Simulation summary

URuSb [No. 189] by r²SCAN+rVV10 => density ρ 12.23 g cm⁻³, E_compound − E_competing phases 25 meV atom⁻¹, E_coh 5.65 eV per atom, density of states at the Fermi energy 0.68 per eV per atom